| Formula | Space group | System | Theory | Remark | Surface energy [J/m²] | experiment |
|---|---|---|---|---|---|---|
| tetragonal S$_{4}$Sc$_{5}$Si(110) slab | No. 87 | 17.5 Å film | PBEsol | - | 1.0 | - |
| BaZnVF7 | P21/c | (100) surface | r2SCAN+rVV10 | - | 0.6 | - |
| MgTe | P63/mmc | (10-11) surface | r2SCAN+rVV10 | - | 0.6 | - |
| Ru2MnGe | Fm-3m | (110) surface, ending in Ru2MnGe over Ru2MnGe | r2SCAN | - | 2.1 | - |
| Sr2Ga2O5 | Pbca | (100) surface | r2SCAN | - | 1.0 | - |
| tetragonal AlCuGeS$_{4}$(110) slab | No. 82 | terminated by a half layer of GeS$_{2}$ over CuAlS$_{2}$ | r2SCAN | - | 0.7 | - |
| tetragonal Al$_{2}$GeHf(101) slab | No. 139 | terminated by a half layer of Ge over Al | r2SCAN | - | 1.3 | - |
| orthorhombic AsGeRh$_{2}$(101) slab | No. 31 | - | r2SCAN | - | 1.3 | - |
| monoclinic Ba$_{2}$P$_{2}$S$_{6}$(010) slab | No. 14 | terminated by a half layer of S over a half layer of S and P | r2SCAN+rVV10 | - | 0.5 | - |
| orthorhombic CoIr$_{3}$Si$_{2}$(110) slab | No. 26 | 6.9 Å film | r2SCAN | doubtful: it includes the strain energy of another functional's geometry | 2.3 | - |
| hexagonal B$_{6}$Co$_{19}$Pr$_{5}$(10$\bar{1}$3) slab | No. 191 | - | r2SCAN | - | 1.9 | - |
| Gd2Ni2In | Cmmm | (010) surface | r2SCAN | - | 1.2 | - |
| tetragonal La$_{4}$Se$_{5}$Y(110) slab | No. 139 | 6.0 Å film | r2SCAN+rVV10 | - | 0.6 | - |
| Ta | Im-3m | (110) surface, ending in Ta over Ta | r2SCAN | - | 2.6 | Ta (Im-3m): mean surface energy 2.5 J/m² (solid-vapor, at the melting point) |
| tetragonal ordered BeGe$_{0.5}$Si$_{0.5}$P$_{2}$(312) slab | No. 121 | - | r2SCAN+rVV10 | - | 1.5 | - |
| orthorhombic Al$_{2}$EuGe(100) slab | No. 62 | terminated by Ge over EuAl | r2SCAN | - | 1.1 | - |